First-principles data

We ran r²SCAN on monoclinic calcium vanadium oxide Ca$_2$V$_2$O$_7$ (space group C2/m) and found that its total spin moment is 0.00 μB per formula unit.
When (PBr3)(P4O9) (space group R3m) is calculated with r2SCAN+D3, the total magnetic moment per formula unit is 0.00 μB.
We ran r2SCAN+U+rVV10 on orthorhombic CrRuSbO$_7$ (space group Cmcm) and found that its magnetic moment is 0.00 μB per formula unit.
When orthorhombic niobium tungsten oxide Nb$_2$WO$_8$ (space group Pmmn) is calculated with r²SCAN, the magnetic moment per formula unit is 0.00 μB.